GaSe2 in P-1 / r²SCAN+rVV10 / C_V at 50 K 28.2 J/(mol K) / C_V at 100 K 50.1 J/(mol K) / C_V at 200 K 66.3 J/(mol K) / C_V at 298 K 70.8 J/(mol K) / C_V at 600 K 73.8 J/(mol K) / C_V at 1000 K 74.4 J/(mol K)